DFT results

1. cubic Ca3BiN(110) on a trigonal SiO2(01-11) substrate: r2SCAN+rVV10 work of separation 1.18 J/m², shortest distance across 2.21 Å, interface dipole -2.00 eV
2. rhombohedral Bi2Se3(0001) on a cubic GaAs(111)B substrate: r2SCAN+rVV10 work of separation 0.16 J/m², shortest distance across 2.53 Å, interface dipole -0.35 eV
3. CuAu(101) on LiYF4(112) (scheelite structure): r2SCAN+rVV10 (remark: this method failed a lab check: a work of adhesion's change between two substrates) work of separation 0.44 J/m², work of adhesion (at most twice the metal's surface energy) 0.44 J/m², contact angle 133 degrees
4. rock-salt TbAs(100) on a L10 NbIr(101) substrate: r2SCAN+rVV10 work of separation 2.27 J/m², shortest distance across 2.49 Å, contact potential -0.34 eV
5. orthorhombic BaSiO3(001) on a tetragonal TeO2(100) substrate: r2SCAN+rVV10 work of separation 0.741 J/m², shortest distance across 2.14 Å, interface dipole -0.486 eV
6. α-CdP2(100) on a monoclinic Ta2O5(110) substrate: r2SCAN+rVV10 work of separation 0.56 J/m², shortest distance across 2.20 Å, interface dipole 0.18 eV
7. Fm-3m BaS(100) on Fm-3m MgS(100): r2SCAN+rVV10 work of separation 0.431 J/m², shortest distance across 2.59 Å, interface dipole -0.748 eV
8. film of Y(0001) on Ti-terminated Ti2AlC(0001) (211 MAX structure): r2SCAN+rVV10 work of separation 3.11 J/m², work of adhesion (at most twice the metal's surface energy) 2.42 J/m², contact angle 0 degrees, spacing 2.85 Å
9. trigonal NiTe2(0001) on a tetragonal TiAl(101) substrate: r2SCAN+rVV10 work of separation 1.74 J/m², shortest distance across 2.66 Å, contact potential 0.27 eV
10. film of TiN(001) on V2C(110) (ζ-Fe2N structure): r2SCAN+rVV10 work of separation 3.28 J/m², work of adhesion (at most twice the metal's surface energy) 3.28 J/m², contact angle 32.7 degrees, spacing 1.79 Å
11. Fd-3m ZrW2(100) on Pnma Ir3Si4(100): r2SCAN+rVV10 work of separation 4.84 J/m², shortest distance across 2.40 Å, contact potential -0.352 eV
12. hexagonal MoSe2(0001) on a rhombohedral Al4C3(0001) substrate: r2SCAN+rVV10 work of separation 0.583 J/m², shortest distance across 2.83 Å, interface dipole 0.171 eV
13. C15 ZrW2(110) on a rhombohedral ZnSnF6(01-12) substrate: r2SCAN+rVV10 (remark: this method failed a lab check: work of separation) work of separation 2.92 J/m²
14. orthorhombic PbZrO3(001) on a tetragonal ZnSnAs2(100) substrate: r2SCAN+rVV10 work of separation 1.06 J/m², shortest distance across 1.99 Å, interface dipole -0.39 eV
15. TaN(10-10) [P-6m2] on a cubic YPt3(100) substrate: r2SCAN+rVV10 work of separation 2.88 J/m², shortest distance across 2.10 Å, contact potential 1.45 eV
16. film of RuAl(110) on Mo2C(110) (ζ-Fe2N structure): r2SCAN+rVV10 work of separation 4.32 J/m², work of adhesion (at most twice the metal's surface energy) 4.32 J/m², contact angle 53.1 degrees, spacing 1.88 Å
17. P63/mmc Nb2GaC(0001) on R-3m Sr3P2O8(0001): r2SCAN+rVV10 (remark: this method failed a lab check: work of separation) work of separation 0.452 J/m²
18. tetragonal TaO2(110) on an orthorhombic Ag5SbS4(110) substrate: r2SCAN+rVV10 (remark: this method failed a lab check: work of separation) work of separation 0.65 J/m²
19. Fm-3m Al(110) on P4/mbm Nb3Si2(110): r2SCAN+rVV10 work of separation 3.36 J/m², shortest distance across 2.48 Å, contact potential -0.416 eV
20. Fm-3m Ni(100) on R32 Ni3S2(10-11): r2SCAN+rVV10 work of separation 2.86 J/m², shortest distance across 2.16 Å, contact potential 0.26 eV
21. trigonal Pr2O2Se(01-11) on a tetragonal AgAlSe2(110) substrate, coincidence cell 2: r2SCAN+rVV10 work of separation 0.738 J/m², shortest distance across 1.76 Å, interface dipole -0.841 eV
22. P63/mmc Ti(0001) on Pm-3m HfRu(111): r2SCAN+rVV10 work of separation 5.01 J/m², shortest distance across 2.31 Å, contact potential 0.421 eV
23. orthorhombic RbO(001) on an orthorhombic SrZnO2(001) substrate: r2SCAN+rVV10 work of separation 0.39 J/m², shortest distance across 2.83 Å, interface dipole -1.72 eV
24. hexagonal YGa2(11-20) on a rhombohedral Pt2Te3(0001) substrate: r2SCAN+rVV10 work of separation 1.11 J/m², shortest distance across 2.67 Å, contact potential -0.33 eV
25. cubic YB12(110) on a cubic TiN(100) substrate: r2SCAN+rVV10 work of separation 1.90 J/m², shortest distance across 1.53 Å, contact potential 2.46 eV
26. cubic LaRu2(100) on a cubic LiCl(100) substrate: r2SCAN+rVV10 (remark: this method failed a lab check: work of separation) work of separation 0.530 J/m²
27. rhombohedral RbTbSe2(10-14) on a β-BeO2H2(101) substrate: r2SCAN+rVV10 work of separation 0.56 J/m², shortest distance across 2.32 Å, interface dipole 0.41 eV
28. orthorhombic PtSi(101) on a monoclinic LaTaO4(100) substrate: r2SCAN+rVV10 (remark: this method failed a lab check: work of separation) work of separation 0.98 J/m²
29. I4/mmm In(101) on I4/mcm SrS2(112): r2SCAN+rVV10 (remark: this method failed a lab check: work of separation) work of separation 0.657 J/m²
30. tetragonal TaP(101) on an orthorhombic Bi2O2S(110) substrate: r2SCAN+rVV10 (remark: this method failed a lab check: work of separation) work of separation 1.21 J/m²
31. cubic Ir(111) on a cubic ScPt(111) substrate: r2SCAN+rVV10 work of separation 3.76 J/m², shortest distance across 2.68 Å, contact potential 1.29 eV
32. ferroelectric orthorhombic ZrO2(110) on a cubic GeTe(110) substrate: r2SCAN+rVV10 work of separation 0.771 J/m², shortest distance across 1.89 Å, interface dipole -1.61 eV